DFT results

formula  symmetry  functional  ħω_p [eV]  r.m.s. Fermi speed [×10⁵ m/s]  λ × ρ0 [×10⁻¹⁶ Ω m²]  minimum plasma frequency [eV]  ωp,max [eV]  resistivity–mean free path product along the best axis [×10⁻¹⁶ Ω m²]
Pd8HfSb2  Immm, No. 71  DFT-r2SCAN  2.71  3.81  30.2  2.13  3.21  22.4
Pd2Ni3La  P6/mmm, No. 191  DFT-r2SCAN  4.05  3.64  13.3  3.86  4.41  11.2
WAlGe  F222  DFT-r2SCAN  3.34  3.89  17.8  3.10  3.54  16.0
PtNi3CaB  P6/mmm, No. 191  DFT-r2SCAN  3.33  3.86  18.4  3.03  3.85  13.3
Pd2TmGe  Pnma, No. 62  DFT-r2SCAN  2.45  3.84  33.6  2.11  2.98  23.4
AuTi10Sb5  I422, No. 97  DFT-r2SCAN  1.85  1.95  30.9  1.10  2.80  15.0
Ce2Ni2In  P4/mbm  DFT-r2SCAN  2.60  2.04  15.6  2.40  2.96  12.5
TiFePt3  C2/c  DFT-r2SCAN  3.83  3.55  13.7  2.78  4.55  10.9